Task: estimate the DFT-r2SCAN result for rhombohedral Pd4MgLi2Si (R-3m, #166).
Answer: computed band gap 0.00 eV